crystal  space group  theory  result
tetragonal Np₂KCs₂S₇  I4/mmm  r2SCAN+rVV10  maximum spin moment within an atomic sphere 2.00 μB
PdGeO4  C2/m  r2SCAN+rVV10  zz component of the Ge electric-field-gradient tensor in its principal axis system 6.41 ×10²¹ V/m²; quadrupole asymmetry parameter for germanium 0.20; magnitude of e²qQ/h at the Ge site 30.4 MHz; highest nuclear quadrupole resonance frequency of germanium 5.04 MHz